First-principles data

1. YMgB4 [#55]: r²SCAN absorption of a small sphere in water (400 to 700 nm) 18 μm²/μm³, absorption of a small sphere in water (700 to 1350 nm) 7.9 μm²/μm³
2. ZrPd2Zn2 [C2/m]: r²SCAN absorption of a small sphere in water (400 to 700 nm) 16 μm²/μm³, absorption of a small sphere in water (700 to 1350 nm) 4.6 μm²/μm³
3. Sc2MgHf2 [#164]: r²SCAN absorption of a small sphere in water (400 to 700 nm) 16 μm²/μm³, absorption of a small sphere in water (700 to 1350 nm) 5.6 μm²/μm³
4. MgAu3Zn3 [#148]: r²SCAN absorption of a small sphere in water (400 to 700 nm) 13 μm²/μm³, absorption of a small sphere in water (700 to 1350 nm) 4.1 μm²/μm³